Computed values

Task: estimate the r2SCAN meta-GGA result for ZrNbCN [P4/nmm].
Answer: electrical resistivity of a square nanowire 8 nm wide at 300 K (r2SCAN) 33.2 μΩ-cm

Experiment gives Ta2Si (I4/mcm) a band gap of 0 eV (metallic, no gap).
Task: estimate the HSE06 hybrid DFT result for ditantalum silicide (Ta₂Si) [P3̄m1].
Answer: calculated Eg 0.00 eV

Task: estimate the HSE06 hybrid DFT result for a B–H defect pair (B_C–Hᵢ) in 4H-silicon carbide.
Answer: E_bind (isolated defects minus complex) for Fermi level at the valence band maximum 0.98 eV, E_bind (isolated defects minus complex) for Fermi level in the middle of the gap 1.67 eV, E_bind (isolated defects minus complex) for Fermi level at the conduction band minimum -0.53 eV and E_bind (isolated defects minus complex) for neutral defects 3.41 eV

Q: What does r²SCAN+rVV10 give for C₈H₁₂Cu₂O₈P₂ [P2₁/c]?
A: The bulk modulus is 32 GPa.

Q: What does r²SCAN+rVV10 give for glassy SiAlON (39.8 at.% Si, 2.1 at.% Al, 8.7 at.% O and 49.4 at.% N) (remark: a learned potential made the glass)?
A: The material density is 2.964 g/cm3, the E-modulus is 229.093 GPa, the average number of nearest neighbors per cation is 4.008, the mean bond length ⟨d⟩ is 1.735 Å and the ΔEf is -1.321 eV per atom.

Q: What does r²SCAN+rVV10 give for the (100) face of AlCu₅Ni₂Pt₂ [C2] (film thickness 8.4 Å)?
A: The DOS near EF (about ±0.2 eV) is 0.549 states/eV per atom.

Task: estimate the r²SCAN+rVV10 result for R-3m CsICl2(0001) on P63/mmc WSe2(0001).
Answer: interface separation energy 0.170 J/m2, shortest interatomic distance across the interface 3.34 Å and potential step due to the interface dipole 0.244 eV

Q: What does r²SCAN+rVV10 give for SrAl4Te7 [Pmn21]?
A: The B/G ratio is 2.06, the longitudinal wave speed cL is 2.59 km s⁻¹, the transverse wave speed cT is 1.41 km s⁻¹, the average speed of sound is 1.57 km s⁻¹, the Debye temperature is 144 K and the minimum lattice thermal conductivity is 0.29 W/(m K).

Task: estimate the r2SCAN meta-GGA result for FeCoP2 [Pmc21].
Answer: Vzz(Fe) -4.64 ×10²¹ V/m², asymmetry parameter of the electric field gradient at Fe 0.99, Vzz(Co) 1.37 ×10²¹ V/m², asymmetry parameter of the electric field gradient at Co 0.46, absolute value of the nuclear quadrupole coupling constant of cobalt 14.0 MHz and highest Co NQR frequency 2.93 MHz

Q: What does mBEEF give for AsCa₂O₇V [Cm] (uniaxial strain ∥ [100]: -0.5%)?
A: The E(ε) − E(0) is 0.127 meV atom⁻¹ and the σ (uniaxial, tension positive) is -0.663 GPa.

Task: estimate the r²SCAN+rVV10 result for germanium ditelluride (GeTe₂) [C2/c].
Answer: Ge 4s projected DOS at the Fermi level (states/eV per Ge atom) 0.018, Ge 4p projected DOS at the Fermi level (states/eV per Ge atom) 0.007, Te 5s projected DOS at the Fermi level (states/eV per Te atom) 0.001 and Te 5p projected DOS at the Fermi level (states/eV per Te atom) 0.11

Task: estimate the r2SCAN meta-GGA result for B₂HfO₅ [P2₁/c].
Answer: modulus of rigidity (G) 147 GPa and E-modulus 367 GPa

Q: What does r²SCAN with hybrid band edges give for amorphous LuPO4 on 4H-SiC (remark: a learned potential made the glass; this method failed a lab check: barrier for electrons)?
A: The conduction-band offset ΔEc (LuPO₄ relative to 4H-SiC) is 2.913 eV.

Q: What does r²SCAN with HSE06 band edges give for a Sn substitutional on Ga in Ga₂O₇Si₂ [P2₁/c] (in the growth regime where the defect forms most readily)?
A: The formation energy (charge +1, Fermi level at VBM) is -2.69 eV, the formation energy (charge 0, Fermi level at VBM) is 1.74 eV and the formation energy (charge -1, Fermi level at VBM) is 6.21 eV.

Q: What does r2SCAN meta-GGA give for CePS [Pnma]?
A: The logarithmic volume derivative of the magnetic moment is 0.36 and the bulk modulus is 66.3 GPa.

Task: estimate the r²SCAN with the coupling to phonons result for Mo4TcSi3 [I4/mcm] (spin-orbit: if heavy).
Answer: electronic heat capacity coefficient calculated with r2SCAN, after any correction for spin-orbit interaction 21.67 mJ/(mol K²)

Q: What does r²SCAN+U give for LaV(PO4)2 [C2] (at 300 K)?
A: The phonon frequency below which 50% of the heat is carried for a grain size of 100 nm is 96 cm^-1 and the phonon frequency below which 90% of the heat is carried for a grain size of 100 nm is 398 cm^-1.

Q: What does MACE-MPA-0 (machine-learned potential) give for RuIrNi2Al4 [Pmm2]?
A: The lowest zone-centre optic mode frequency (negative when imaginary) is 98.16 cm^-1.

Q: What does HSE06 hybrid DFT give for the (110) face of ordered GeTe₀.₂₅Se₀.₇₅ [Pmn2₁] (terminated by Se over Ge, from the bulk band edges)?
A: The surface ionization potential (IP) is 4.78 eV.

Task: estimate the r2SCAN meta-GGA result for FeMn [P4/nmm].
Answer: net magnetic moment μ 0.00 μ_B/atom

Task: estimate the r²SCAN+rVV10 result for C₆H₈B₂O₄ [P1̄].
Answer: oxygen 2p occupation number per atom 4.9 and band center ε_2p − E_VBM of occupied O states -4.67 eV

Task: estimate the DFT-LDA result for the (112̄0) face of ordered YTe₀.₅S₀.₅ [P6₃/mmc] (film thickness 4.0 Å).
Answer: calculated Eg 0.00 eV

Task: estimate the r²SCAN+rVV10 result for FeFrTe₂ [Immm].
Answer: Vzz(Fr) 13.9 ×10²¹ V/m², asymmetry parameter of the electric field gradient at Fr 0.16, Vzz(Fe) -0.88 ×10²¹ V/m² and asymmetry parameter of the electric field gradient at Fe 0.10

Q: What does r2SCAN meta-GGA give for Au₄Ga₂LaMg [R3̄m]?
A: The electronic DOS at the Fermi energy is 0.36 per eV per atom.

Q: What does r²SCAN + spin-orbit coupling give for holes in InF [P4/nmm] (remark: The undoped crystal's own electrons and holes change the coefficient by 10 μV/K or more up to 10²¹ per cm³ at 300 K, up to 10²¹ at 600 K and up to 10²¹ at 900 K, and the second set's often at heavier doping and lower temperature too. Those values, of which some even have their sign reversed, hang on the overlap, and on giving electrons and holes the same relaxation time. r2SCAN can close a real gap. HSE06 gives these bands no gap)?
A: The Seebeck coefficient α for a doping density of 1e+18/cm³ at 600 K is -14 μV K⁻¹, the Seebeck coefficient α for a doping density of 1e+19/cm³ at 600 K is -14 μV K⁻¹, the Seebeck coefficient α for a doping density of 1e+20/cm³ at 600 K is -14 μV K⁻¹ and the Seebeck coefficient α for a doping density of 1e+21/cm³ at 600 K is -4 μV K⁻¹.

Task: estimate the PBEsol+D3(BJ) result for CdMg₂S₄Zn [Cm] (remark: doubtful: it includes the strain energy of another functional's geometry).
Answer: ΔHf -1.12 eV per atom

Task: estimate the r2SCAN meta-GGA result for F₅GeIn [Immm].
Answer: energy above hull (E_hull) 145 meV atom⁻¹, crystal binding energy relative to isolated atoms 3.92 eV per atom and D_calc 4.08 g/cm3

Q: What does r²SCAN+U give for CuFe2V3O12 [P-1]?
A: The ΔHf is -1.90 eV per atom.

Q: What does r²SCAN+rVV10 give for Bi₂Cs₂K₂Zn [R3̄m]?
A: The energy above hull (E_hull) is 20 meV atom⁻¹, the crystal binding energy relative to isolated atoms is 1.93 eV per atom, the D_calc is 4.09 g/cm3 and the ΔHf (incl. SOC) is -0.470 eV per atom.

Q: What does r2SCAN meta-GGA give for Al₂Fe₂Ir₂MnTi [C2]?
A: The modulus of rigidity (G) is 73.0 GPa, the E-modulus is 191 GPa, the negative ratio of transverse to axial strain is 0.31, the D_calc is 10.1 g/cm3, the bulk modulus is 163 GPa and the universal anisotropy factor AU is 4.9.

Q: What does the Bethe-Salpeter equation (on r²SCAN's bands) give for nitronium hexafluoroantimonate ((NO₂)SbF₆) [Cmmm] (gap: G0W0)?
A: The BSE binding energy of the lowest singlet exciton is 3.325 eV, the energy separation from S1 to the first bright excitonic state is 1582 meV, the E(first non-dark singlet) − E(S1) is 1354 meV, the total oscillator strength of the first bright excitonic transition is 0.14 per nm³, the oscillator strength of the first bright exciton along its strongest polarization direction is 0.4 per nm³ and the exciton singlet–triplet splitting is 1431.1 meV.

Q: What does r²SCAN+rVV10 give for AgBr₆Pu [C2/m]?
A: The hole DOS effective mass is 3.7 m_e, the hole effective density of states (Nv) at 300 K is 1.8e+20 per cm³ and the spacing between the uppermost valence band and the next one of like spin is 0.00 eV.